* (H3O)H2SO4(HSO4)·H2O in P1: r²SCAN volume of the conventional unit cell 204.2 Å³, number of formula units Z 1
* HfNbC2 in R-3m, No. 166: GGA-PBEsol volume of the conventional unit cell (hexagonal axes, Z = 3) 138.6 Å³
* KBa2Cu3P3 in P-6m2, No. 187: GGA-PBEsol volume of the conventional unit cell (9 atoms) 201.6 Å³
* MgCdZnO3 in P3m1, No. 156: GGA-PBE volume of the conventional unit cell 82.09 Å³, number of atoms in the cell 6
* zinc-blende MgSe: TM volume of the conventional unit cell 207.3 Å³, number of formula units Z 4, volume per atom 25.91 Å³
* Ag2CdTiS2Se2 in Fmm2: GGA-PBEsol volume of the conventional unit cell 766.3 Å³, number of formula units Z 4, volume per atom 23.95 Å³
* Zr3VIn2C2 in P3m1, No. 156: HSE volume of the conventional unit cell 135.5 Å³, number of atoms in the cell 8
* Sr2SnTiO6 in I4/m: GGA-PBE volume of the conventional unit cell (20 atoms) 259.6 Å³
* CaMgSi in Pnma, No. 62: r²SCAN volume of the conventional unit cell 272.4 Å³, number of atoms in the cell 12
* Eu2CuBe3Ge4 in P-4m2, No. 115: r²SCAN volume of the conventional unit cell 165.6 Å³, number of atoms in the cell 10, volume per atom 16.56 Å³
* fcc Ag: GGA-PBEsol volume of the conventional unit cell 66.56 Å³, number of atoms in the cell 4
* Ti2MoPd in P4/mmm, No. 123: rev-vdW-DF2 volume of the conventional unit cell (Z = 1) 62.09 Å³